Computed values

DyAu3Ga2 [P6/mmm] by r2SCAN meta-GGA (remark: doubtful) => formation energy -0.5 eV atom⁻¹
GaIrTiMg [#216] by PET-OMAD-S (machine-learned potential) => isotropic shear modulus μ (Hill approximation) 44.59 GPa, Young's modulus (Voigt–Reuss–Hill average) 121.7 GPa, elastic tensor component C11 167.6 GPa, elastic tensor component C12 141.7 GPa, elastic tensor component C44 95.23 GPa, Poisson's ratio (Voigt–Reuss–Hill average) 0.365
PbPt24Ni6Ho [#123] by r2SCAN meta-GGA => formation energy -0.2 eV atom⁻¹
Mo2CuBa2F14 [#15] by r2SCAN+U => main component Vzz of the EFG tensor at Ba -7.71 ×10²¹ V/m², asymmetry parameter of the electric field gradient at Ba 0.52, magnitude of the Ba quadrupole coupling constant 44.0 MHz, max. NQR freq. (Ba) 23.0 MHz, main component Vzz of the EFG tensor at Cu -13.8 ×10²¹ V/m², asymmetry parameter of the electric field gradient at Cu 0.15
Cu4Pt3Sc2 [#12] by r2SCAN meta-GGA => volume-normalised absorption cross-section of a small spherical particle in water over 400–700 nm 12 μm²/μm³, volume-normalised absorption cross-section of a small spherical particle in water over 700–1350 nm 6.5 μm²/μm³
ordered Hf0.5Ti1.5C [#164] by r2SCAN meta-GGA => R(450 nm) 40 %, R(550 nm) 36 %, R(633 nm) 41 %, R(650 nm) 43 %
PdSe [P42/mbc], I on Se's site, site 16i at 0.11 0.82 0.22, in the growth that favours it most by r2SCAN with HSE06 band edges (remark: further charges may be stable) => defect formation enthalpy with the Fermi energy at midgap 1.04 eV
SrCuZnF6 [C2] by r2SCAN+U => magnetization M 0.1 Bohr magnetons per atom
(010)-oriented CuScSrTe3 surface [#11], film 10.5 angstroms in thickness by HSE06 hybrid DFT => surface energy γ 0.6 J/m2
VSrRbBr6 [#163] by r2SCAN+U+rVV10 => energy above the convex hull 72 meV atom⁻¹, crystallographic density Dx 3.60 g cm⁻³
TaVMnOs [I4/mmm] by LAK => DOS within ~0.4 eV of EF 0.735 states/eV per atom
Cu2Pr4O7 [#12] by the Bethe-Salpeter equation for an X-ray absorption spectrum (on r2SCAN's bands) (remark: at one of O's 4 sites) => X-ray absorption cross section at the first maximum of the oxygen K edge from the Bethe–Salpeter equation 2.04 Mb
Rh2Zr2Mg [#127] by r2SCAN meta-GGA => dip position in the reflection spectrum 440 nm, R at the reflectance dip 45 %
ZnBaTe2O7 [#40] by GW (G₀W₀@r2SCAN) => calculated Eg^dir 4.16 eV, quasiparticle residue at the top of the valence band 0.77, Z factor at the conduction band edge 0.81, calculated energy gap including spin-orbit interaction 4.14 eV, calculated smallest same-k valence-to-conduction gap with SOC 4.16 eV
ordered Cd0.8Zn0.2Te [#160] by r2SCAN+rVV10 => rms displacement of Cd along c at 298 K 0.156 Å, square root of the mean-square displacement (MSD) of Cd along an axis normal to c at 298 K 0.159 Å, rms displacement of Zn along c at 298 K 0.138 Å, square root of the mean-square displacement (MSD) of Zn along an axis normal to c at 298 K 0.142 Å, rms displacement of Te along c at 298 K 0.132 Å, square root of the mean-square displacement (MSD) of Te along an axis normal to c at 298 K 0.134 Å
smithsonite (ZnCO3) [#167], europium substitutional on zinc by r2SCAN with HSE06 band edges => zero-phonon transition energy for hole capture by the q = 0 defect 2.98 eV, E_rel (h⁺ capture at q = 0) 0.65 eV, avg. phonon energy (h⁺ capture at q = 0) 90 meV, Huang–Rhys factor (lower bound) for hole capture in the 0 charge state 7.2, classical NMP hole-capture barrier (initial charge state 0) 2.10 eV, free-to-bound emission peak (radiative hole capture, initial q = 0) 2.34 eV
Zr2Mg2Y3 [#65] by r2SCAN meta-GGA => magnitude of the Zr quadrupole coupling constant 26.2 MHz, max. NQR freq. (Zr) 7.48 MHz
La2Au2Ge3 [Cmcm] by r2SCAN meta-GGA => interband contribution to ε2 at 0.5 eV 47, interband contribution to ε2 at 0.75 eV 35, interband contribution to ε2 at 1 eV 27, interband contribution to ε2 at 1.25 eV 26, interband contribution to ε2 at 1.5 eV 24, interband contribution to ε2 at 2 eV 24
TiGeTe6 [#12], at T = 300 K by r2SCAN+rVV10 => κph ∥ a 0.56 W/m·K, lattice thermal conductivity κl in the b direction 3.7 W/m·K, lattice thermal conductivity along the c axis 0.72 W/m·K
BaNpO2(PO4)·H2O [#14] by r2SCAN meta-GGA => crystallographic density Dx 5.51 g cm⁻³
green phase CuYb2BaO5 by r2SCAN meta-GGA => effective mass of electrons along the crystallographic b axis 16 m_0, electron m* (∥ c) 34 m_0
TaNbN [P4/nmm] by MACE-MPA-0 (machine-learned potential) (remark: without LO-TO splitting) => highest phonon wavenumber at q = 0 (without LO–TO splitting) 486 1/cm
BiGd3O4I4 [#38] by r2SCAN+rVV10 => CBM effective mass 4.10 m_0
Pt6MnHf [#123] by r2SCAN meta-GGA => logarithmic volume derivative of the magnetic moment 0.40, inverse volume compressibility 236 GPa